Computed values

Q: What does r²SCAN+rVV10 give for the (101) surface of chalcopyrite CdSnAs2 (I-42d) (ending in half a plane of As over Cd, As and Sn)?
A: The mean surface energy γ is 0.74 J/m2 and the mean direction-averaged surface stress (tensile positive) is 1.4 N/m.

Task: estimate the r²SCAN result for Ca2RhPd (P4/mmm, no. 123).
Answer: intraband plasma frequency 5.22 eV, √⟨v_F²⟩ 7.59 ×10⁵ m/s, product of resistivity and mean free path 14.9 ×10⁻¹⁶ Ω m², lowest Drude plasma frequency 4.67 eV, plasma frequency along the direction where it is highest 6.17 eV and resistivity–mean free path product along the best axis 11.8 ×10⁻¹⁶ Ω m²

Q: What does r²SCAN give for BaCoAl4Si2 (P4/mmm)?
A: The electric field gradient Vzz at Si is 2.78 ×10²¹ V/m² and the electric field gradient asymmetry η at the silicon nucleus is 0.00.

Q: What does r²SCAN give for Na2AgF4 (P21/c)?
A: The vibrational Helmholtz free energy at 50 K is 41 meV per atom, the vibrational Helmholtz free energy at 100 K is 39 meV per atom, the vibrational Helmholtz free energy at 200 K is 24 meV per atom, the vibrational Helmholtz free energy at 298 K is 0.0 meV per atom, the vibrational Helmholtz free energy at 600 K is -116 meV per atom and the vibrational Helmholtz free energy at 1000 K is -328 meV per atom.

Q: What does r²SCAN+U give for La3Ti3O8Se2 (P21/m, no. 11)?
A: The bulk modulus B0 is 108 GPa.

Q: What does GW (G₀W₀@r²SCAN) give for α-Ca(BH4)2 (Fddd, no. 70)?
A: The computed Eg is 8.5 eV.

Q: What does r²SCAN give for pseudocubic Si3P4 (P-43m, no. 215)?
A: The bulk modulus B0 is 78 GPa.

Task: estimate the r²SCAN+rVV10 result for CaLa2Sb2 (P4/mbm).
Answer: Ca-3d N(EF) per eV per Ca atom 0.21, La-5d N(EF) per eV per La atom 0.43, La-4f N(EF) per eV per La atom 0.045, Sb-5s N(EF) per eV per Sb atom 0.003 and Sb-5p N(EF) per eV per Sb atom 0.049